{"compound": "Mg8Ir2MnCu", "space_group": "P422", "method": "SevenNet-0 (machine-learned potential)", "remark": "not the ground state", "bulk modulus [GPa]": 52}
{"compound": "orthorhombic Ni2P", "space_group": "No. 62", "method": "r²SCAN", "colour CIELAB (L*)": 76, "colour CIELAB (a*)": 0.00, "colour CIELAB (b*)": 5, "colour CIELAB (C*)": 5}
{"compound": "MgAg2SiS4", "space_group": "I-4", "method": "LAK", "remark": "doubtful: it includes the strain energy of another functional's geometry", "energy of formation [eV/atom]": -0.9}
{"compound": "cubic Sc6Ni16Si7", "space_group": "No. 225", "method": "r²SCAN", "site moments (Sc) [μB]": 0.03}
{"compound": "orthorhombic Rh6SiB2", "space_group": "No. 71", "method": "r²SCAN", "unscreened plasma energy of free electrons [eV]": 2.80, "least unscreened plasma energy over polarisations [eV]": 2.41, "lowest plasmon [eV]": 20.56, "sunlight absorbed by an opaque piece [%]": 37, "daylight through a 10 nm film [%]": 17, "width of hyperbolic range [eV]": 0.00}
{"compound": "monoclinic CoInTiS3", "space_group": "No. 11", "method": "r²SCAN", "calculated gap slope with log volume [eV]": 0.30, "calculated least direct gap slope with log volume [eV]": 0.28, "log moment slope with log volume": 0.34}
{"compound": "tetragonal Ca4Mg3Ag (100) surface", "space_group": "No. 123", "system": "Mg3Ag termination above 4 Ca", "method": "r²SCAN", "work function [eV]": 3.5}
{"compound": "Ca5Se4Te", "space_group": "I4/m", "system": "-3% biaxial strain in the (001) plane", "method": "r2SCAN+D3(BJ)-ATM", "lowest optical phonon at the zone centre (negative if imaginary) [cm⁻¹]": 74.95, "mean electronic relative permittivity": 5.439, "long-wavelength refractive index (mean over directions)": 2.332, "birefringence (extraordinary less ordinary index)": -0.024}
{"compound": "tetragonal CoGa4Al (211) surface", "space_group": "No. 140", "system": "without spin polarization", "method": "r²SCAN", "surface energy [J/m2]": 1.1}
{"compound": "orthorhombic Ca3SbP", "space_group": "No. 59", "system": "at T = 300 K", "method": "r2SCAN+rVV10", "cubic forces at classical thermal displacements percent of harmonic": 18, "four phonon percent of heat carrying phonons scattering": 19, "tunnelling percent of conductivity": 11}
{"compound": "rhombohedral In4AlN4As", "space_group": "No. 160", "method": "GGA-PBEsol", "volume [Å³/atom]": 16}
{"compound": "L21 HfPd2Sn", "system": "under biaxial strain of -0.8% in the (001) plane", "method": "HSE", "lowest optical phonon at the zone centre (negative if imaginary) [cm⁻¹]": 93.44}
{"compound": "triclinic C46H54Si2", "space_group": "No. 2", "system": "pressure: 2 GPa", "method": "GW (G0W0 from r2SCAN)", "calculated band gap [eV]": 2.3}
{"compound": "orthorhombic ZrNbMo2Si2", "space_group": "No. 31", "method": "GGA-PBEsol", "volume [Å³/atom]": 16}
{"compound": "Os on GaP(110)", "method": "r2SCAN with HSE06 band edges", "remark": "this method failed a lab check: a barrier's change between two contacts on one III–V crystal; this method failed a lab check: a barrier's change between two nitrides or other such compounds on Si or Ge", "electron barrier [eV]": 0.945, "hole barrier [eV]": 1.29}
{"compound": "tetragonal Zn2AuInTe4", "space_group": "No. 121", "system": "temperature: 600, bands: hse06, doping: 19", "method": "Boltzmann transport at a constant relaxation time (r2SCAN's bands fitted to HSE06's, with spin-orbit coupling)", "Seebeck coefficient with 10¹⁹ electrons per cm³ at 600 K from the bands alone [μV/K]": -105, "conductivity mass with 10¹⁹ electrons per cm³ at 600 K [mₑ]": 0.11, "complexity factor with 10¹⁹ electrons per cm³ at 600 K": 0.7, "peak power factor with electrons at 600 K for 10 fs [μW/(cm K²)]": 2.8, "peak power factor with electrons at 600 K for 10 fs along the best axis [μW/(cm K²)]": 2.9, "ratio of the best axis's peak power factor with electrons at 600 K to the worst axis's at that doping": 1.1}
{"compound": "tetragonal K3Mn2Cl2F5", "space_group": "No. 139", "method": "r2SCAN+U shifted to the HSE06 gap", "onset of direct absorption at 1 per μm [eV]": 6.33, "calculated onset above band gap [eV]": 0.89, "onset of direct absorption at 10 per μm [eV]": 7.38, "direct absorption at 589 nm [per μm]": 0.00, "efficiency of an ideal solar cell 0.5 μm thick by direct absorption [%]": 0.0}
{"compound": "monoclinic KYGeSe4", "space_group": "No. 4", "method": "r2SCAN+rVV10", "field gradient Vzz (Ge) [×10²¹ V/m²]": -2.01, "field gradient's asymmetry (Ge)": 0.96, "quadrupole coupling size (Ge) [MHz]": 9.54, "highest NQR line (Ge) [MHz]": 1.46}
{"compound": "orthorhombic DyCrB4", "space_group": "No. 55", "method": "r²SCAN", "bulk modulus [GPa]": 207}
{"compound": "tetragonal Ti4Bi2P", "space_group": "No. 140", "method": "r²SCAN", "nearest neighbours (P–P) [Å]": 2.44, "nearest neighbours (Ti–P) [Å]": 2.50, "nearest neighbours (Ti–Bi) [Å]": 2.88}
{"compound": "Cu3Fe4V6O24", "space_group": "P1", "method": "r2SCAN+U", "hole mass (at 17° from b) [m_e]": 9.6, "hole mass (at 8° from [111]) [m_e]": 25}
{"compound": "murdochite-type Mg6MnO8", "method": "r2SCAN+U+rVV10", "bulk modulus [GPa]": 155}
{"compound": "cubic LiTl2AsF6", "space_group": "No. 225", "method": "r2SCAN shifted to the HSE06 gap", "refractive index at long wavelengths": 1.86, "electronic permittivity": 3.47, "refractive index at 589 nm": 1.90, "Abbe number": 31, "onset of direct absorption at 1 per μm [eV]": 5.31, "calculated onset above band gap [eV]": 0.02}
{"compound": "rhombohedral Ta3Mo4", "space_group": "No. 160", "method": "r²SCAN", "volume [Å³/atom]": 17}
{"compound": "α-Bi2O3 (10-1) surface", "system": "Bi (out of BiO) termination above O (out of BiO) and Bi, from the bulk band edges", "method": "r²SCAN", "surface ionization energy [eV]": 5.0}
{"compound": "cubic Cs2AgRhF6", "space_group": "No. 225", "method": "mBJ", "calculated band gap [eV]": 3.1}
{"compound": "orthorhombic Sr2Mn2O5", "space_group": "No. 55", "method": "r2SCAN+U", "net moment [μB/atom]": 0.0}
{"compound": "tetragonal ScNi2Cu4", "space_group": "No. 139", "method": "r²SCAN", "energy of formation [eV/atom]": -0.1}
{"compound": "orthorhombic Hf2TaNbGe2", "space_group": "No. 71", "method": "r²SCAN", "states at the Fermi level per eV per atom of its element (Hf 5d)": 0.45, "states at the Fermi level per eV per atom of its element (Ta 5d)": 0.53, "states at the Fermi level per eV per atom of its element (Nb 4d)": 0.46, "states at the Fermi level per eV per atom of its element (Ge 4s)": 0.004, "states at the Fermi level per eV per atom of its element (Ge 4p)": 0.099}
{"compound": "C10H8N8", "space_group": "P-1", "method": "HSE", "calculated least direct gap [eV]": 3.66, "calculated band gap with spin-orbit coupling [eV]": 3.65}
{"compound": "trigonal BaCa2Te3", "space_group": "No. 164", "method": "r2SCAN+rVV10", "mean on site force constant (Ba) [N/m]": 69, "mean on site force constant (Ca) [N/m]": 58, "mean on site force constant (Te) [N/m]": 67}
{"compound": "monoclinic Li3PaU2Se6", "space_group": "No. 12", "method": "r²SCAN", "electrons per atom (filled shells, Se 4p)": 4.6, "band centre from the Fermi level (filled shells, Se 4p) [eV]": -3.86}